Simulation summary

We ran r²SCAN on Al1 Pt3 Y3 in Cmcm and found that its permittivity at 633 nm (ε1) is -5.9 and its permittivity at 633 nm (ε2) is 15.
When Ag1 Au5 Mg2 in I4/mmm is calculated with r²SCAN, the energy of formation is -0.36 eV/atom.
We ran r²SCAN on P1 Ta1 V1 in Pnma and found that its electrons per atom (filled shells, Ta 5d) is 4.2, its band centre from the Fermi level (filled shells, Ta 5d) is -3.42 eV, its electrons per atom (filled shells, V 3d) is 4.1, its band centre from the Fermi level (filled shells, V 3d) is -2.42 eV, its electrons per atom (filled shells, P 3p) is 3.6 and its band centre from the Fermi level (filled shells, P 3p) is -5.69 eV.
When Al2 S3 Se1 Zn1 in Cm is calculated with r²SCAN, the volume is 21.4 Å³/atom.